Within r2SCAN, monoclinic Ba$_4$SrAg$_2$ [P2$_1$/m] is found to have a number of 5p electrons per barium atom in filled states of 6.0, a normalized first moment of the occupied Ba 5p projected density of states about E$_F$ of -14.66 eV, a number of 4d electrons per silver atom in filled states of 9.9 and a normalized first moment of the occupied Ag 4d projected density of states about E$_F$ of -4.95 eV. Within r2SCAN, Ca3IrZn3 [C2/m] is found to have a number of 5d electrons per iridium atom in filled states of 8.8, a normalized first moment of the occupied Ir 5d projected density of states about E$_F$ of -2.15 eV, a number of 3d electrons per zinc atom in filled states of 10 and a normalized first moment of the occupied Zn 3d projected density of states about E$_F$ of -7.29 eV. La12Ru6Sn [Im-3] was studied in r2SCAN, where its number of 5s electrons per tin atom in filled states equals 1.5, its normalized first moment of the occupied Sn 5s projected density of states about E$_F$ equals -6.99 eV, its number of 5p electrons per tin atom in filled states equals 2.9 and its normalized first moment of the occupied Sn 5p projected density of states about E$_F$ equals -1.68 eV. tetragonal ScNiBN [P4/nmm] was studied in r2SCAN, where its number of 3d electrons per scandium atom in filled states equals 1.6, its normalized first moment of the occupied Sc 3d projected density of states about E$_F$ equals -3.87 eV, its number of 3d electrons per nickel atom in filled states equals 8.7, its normalized first moment of the occupied Ni 3d projected density of states about E$_F$ equals -2.69 eV, its number of 2p electrons per boron atom in filled states equals 2.3 and its normalized first moment of the occupied B 2p projected density of states about E$_F$ equals -5.04 eV. monoclinic HfCoZn$_{11}$ [C2/m] was studied in r2SCAN, where its number of 5d electrons per hafnium atom in filled states equals 3.9, its normalized first moment of the occupied Hf 5d projected density of states about E$_F$ equals -2.13 eV, its number of 3d electrons per cobalt atom in filled states equals 8.1, its normalized first moment of the occupied Co 3d projected density of states about E$_F$ equals -1.77 eV, its number of 3d electrons per zinc atom in filled states equals 10 and its normalized first moment of the occupied Zn 3d projected density of states about E$_F$ equals -7.79 eV. Cs3VO2(SO4)2 [P2/c] was studied in r2SCAN, where its number of 5p electrons per cesium atom in filled states equals 6.0, its occupied Cs 5p band center relative to the valence band maximum equals -5.82 eV, its number of 3d electrons per vanadium atom in filled states equals 3.0, its occupied V 3d band center relative to the valence band maximum equals -2.72 eV, its number of 3p electrons per sulfur atom in filled states equals 1.2 and its occupied S 3p band center relative to the valence band maximum equals -6.00 eV. monoclinic SrBiO(BO$_3$) [P2$_1$/c] was studied in r2SCAN, where its number of 6s electrons per bismuth atom in filled states equals 1.8, its occupied Bi 6s band center relative to the valence band maximum equals -8.06 eV, its number of 6p electrons per bismuth atom in filled states equals 1.4, its occupied Bi 6p band center relative to the valence band maximum equals -3.48 eV, its number of 2p electrons per boron atom in filled states equals 1.0 and its occupied B 2p band center relative to the valence band maximum equals -4.47 eV. monoclinic USnS$_4$ [C2/m] was studied in r²SCAN+rVV10, where its number of 3p electrons per sulfur atom in filled states equals 4.3 and its occupied S 3p band center relative to the valence band maximum equals -2.62 eV. Within r²SCAN+rVV10, trigonal HfPoS [P3m1] is found to have a number of 5d electrons per hafnium atom in filled states of 2.8, a number of 6p electrons per polonium atom in filled states of 4.2, a normalized first moment of the occupied Po 6p projected density of states about E$_F$ of -2.91 eV, a number of 3p electrons per sulfur atom in filled states of 4.6 and a normalized first moment of the occupied S 3p projected density of states about E$_F$ of -4.59 eV. Within r²SCAN+rVV10, Tl2InP2S7 [C2/m] is found to have a number of 3p electrons per phosphorus atom in filled states of 2.9, a number of 3p electrons per sulfur atom in filled states of 4.5 and an occupied S 3p band center relative to the valence band maximum of -2.36 eV. Within r²SCAN+rVV10, orthorhombic C$_2$H$_8$CdCl$_2$N$_4$S$_2$ [Pmn2$_1$] is found to have a number of 4d electrons per cadmium atom in filled states of 10, an occupied Cd 4d band center relative to the valence band maximum of -7.21 eV, a number of 2p electrons per carbon atom in filled states of 1.9, an occupied C 2p band center relative to the valence band maximum of -5.97 eV, a number of 2p electrons per nitrogen atom in filled states of 4.1 and an occupied N 2p band center relative to the valence band maximum of -5.74 eV. Within r2SCAN, hexagonal Y$_6$RhGa$_2$ [P-62m] is found to have a number of 4p electrons per gallium atom in filled states of 2.6 and a normalized first moment of the occupied Ga 4p projected density of states about E$_F$ of -1.42 eV.